Calculated properties

[r2SCAN meta-GGA] AlSrGeF [P4/nmm, #129], at 300 K (remark: metallic, and in good metals electrons carry most of the heat; the lattice part leaves out scattering by electrons, so may be too high): phonon thermal conductivity (κph) = 6.5 W/m·K, isotopically pure lattice thermal conductivity = 6.6 W/m·K, lattice thermal conductivity κL for 100 nm grains = 4.7 W/m·K, lattice thermal diffusivity = 3.4 mm²/s, volumetric specific heat at constant volume = 1.92 MJ/(m³ K), heat-capacity-weighted phonon–phonon linewidth in per cent of frequency = 1.4